When rocksalt caesium bromide is calculated with PET-OMat-S+D3(BJ) (machine-learned potential), the cell volume V (8 atoms) is 385.1 Å³. When CaCdV2O7 (C2) is calculated with MACE-MPA-0 (machine-learned potential), the unit cell volume is 334.7 Å³ and the number of atoms in the cell is 22.